DFT results

BeTe (space group F-43m) | r²SCAN | cell parameter a: 5.663 Å | crystallographic density D_x: 4.998 g cm⁻³ | ⟨d_NN⟩: 2.452 Å | min. Te–1NN distance: 2.452 Å | longest Te–neighbour distance in the first coordination sphere: 2.452 Å [experiment: a = 5.62 Å (zincblende (sphalerite type)), density = 5.09 g/cm³]
NbPd3/c-BN(001) | r²SCAN | γ_int: 3.84 J m-2
YCu4ZnGa2 (space group R-3m) | r²SCAN (remark: metallic, and in good metals electrons carry most of the heat) | B/G: 2.87 | speed of longitudinal sound waves: 4.54 km s⁻¹ | transverse wave speed c_T: 2.22 km s⁻¹ | average sound velocity: 2.49 km s⁻¹ | θ_D: 299 K | minimal lattice thermal conductivity (k_min): 0.81 W m-1 K-1
RhMn2Ti3 (space group P-3m1) | r²SCAN | formation energy: -0.40 eV per atom